Calculated properties

1. orthorhombic NiBaAs2 [Fmm2]: r²SCAN average Ba Bader charge 1.29 e, average Ni Bader charge 0.05 e, average As Bader charge -0.67 e
2. rhombohedral HfSeH2 [R3m]: GGA-PBEsol minimum optical phonon frequency ω_min at the Γ point (imaginary modes negative) 170.3 1/cm
3. trigonal GeAs4Se7 [P-3m1]: r2SCAN+rVV10 me* (∥ ab) 0.17 m₀, electron effective mass along [001] 2.4 m₀
4. AlGaSbBi [I212121]: HSE E_f -0.1 eV/atom
5. NaSr3NbO6 [R-3c]: r²SCAN average longitudinal optical (LO) phonon energy 67 meV
6. rhombohedral thorium(IV) nitride (Th3N4) [R-3m]: HSE06, corrected for spin-orbit coupling E_f -1.7 eV/atom; vs expt.: formation enthalpy -1300 kJ/mol (298 K)
7. tetragonal Pt2Zr2La [I4/mmm]: r²SCAN 450 nm reflectance 45 %, 550 nm reflectance 56 %, 633 nm reflectance 53 %, 650 nm reflectance 53 %
8. orthorhombic CuYPbTe3 [Cmcm]: r2SCAN shifted to the HSE06 gap + SOC refractive index n (λ → ∞) 3.64, ε∞ 13.2, refractive index at 589 nm 4.40, Δn (long-wavelength limit) 0.306, birefringence at a wavelength of 589 nm 0.612, energy at which direct absorption first reaches 1 per micrometre 1.40 eV
9. tetragonal FeTi4 [I4/m], at 12 GPa: EAM (force field) mean atomic volume 15 Å³ per atom
10. trigonal In4HfC4 [P-3m1], gap: own, wavelength: 365, period: 100, width: 30, height: 150: PBEsol, with independent particles film RI at 365 nm 3.24, thin-film extinction coefficient (k) at λ = 365 nm 2.20
11. tetragonal Ni12TaGe3 [P4/mmm]: r²SCAN Ta-site Vzz 5.30 ×10²¹ V/m², quadrupole asymmetry parameter for tantalum 0.00, modulus of the tantalum nuclear quadrupole coupling e²Qq/h 406 MHz, highest ν_NQR(Ta) 87.0 MHz
12. tetragonal AlIn3Mg4Ba2 [P-4m2]: r²SCAN average volume of barium atoms by Bader partitioning 30.7 Å^3, average volume of magnesium atoms by Bader partitioning 10.6 Å^3, average volume of indium atoms by Bader partitioning 50.0 Å^3, average volume of aluminum atoms by Bader partitioning 39.0 Å^3
13. monoclinic InScF4 [C2/c], point defect F(i), in the growth that favours it most: r2SCAN with HSE06 band edges formation energy ΔEf with the Fermi level at the center of the bandgap 0.04 eV
14. tetragonal GaIr2Y5 [I4/mcm]: r²SCAN per-atom electron population of the occupied Y(4d) states 2.0, occupied Y 4d band centre relative to EF -2.15 eV, per-atom electron population of the occupied Ir(5d) states 8.1, occupied Ir 5d band centre relative to EF -2.75 eV, per-atom electron population of the occupied Ga(4s) states 1.3, occupied Ga 4s band centre relative to EF -6.21 eV
15. triclinic SrRh2P4O14 [P-1], at 600 K: r²SCAN frequency ω at which the normalized cumulative κL reaches 50% 64 1/cm, frequency ω at which the normalized cumulative κL reaches 90% 342 1/cm
16. SrLaCuTe2Se [Cmcm]: r2SCAN+rVV10 B/G ratio 1.84, longitudinal elastic wave velocity (vl) 3.66 km/s, S-wave velocity VS 2.05 km/s, average sound velocity 2.29 km/s, characteristic Debye temperature Θ 221 K, κph,min 0.46 W/m·K
17. orthorhombic Zn2Au2La3Ge4 [Immm]: r²SCAN density 8.43 g/cm^3
18. monoclinic NpIn2PbBr8 [P2/m]: r2SCAN+U Js 0.075 T
19. monoclinic C6H8N2O2 [P2_1/c]: r2SCAN+rVV10 average volume of carbon atoms by Bader partitioning 9.0 Å^3, average volume of hydrogen atoms by Bader partitioning 5.7 Å^3, average volume of oxygen atoms by Bader partitioning 16.0 Å^3, average volume of nitrogen atoms by Bader partitioning 9.1 Å^3
20. triclinic C6H8N10O10 [P-1], at 1.5 GPa: HSE06+D3 longest H–X distance (X = first-shell neighbor) 1.027 Å, ΔV/V0 -7.007 %
21. hexagonal lithium antimonide, carriers: electrons: full matrix elements in PBEsol, on HSE06's bands electron mobility calculated with full electron–phonon matrix elements 220 cm²/(V s)
22. orthorhombic magnesium silicon nitride, p-type carriers: PBEsol on HSE06 bands high-energy cut-off of the phonon spectrum 129 meV
23. CuSeCl5 [C2]: r2SCAN+U+rVV10 K0 18 GPa
24. Li4TaNb3O12 [R3], Ta 4f7/2 core level: HSE binding energy EB (E_VBM = 0) 22.25 eV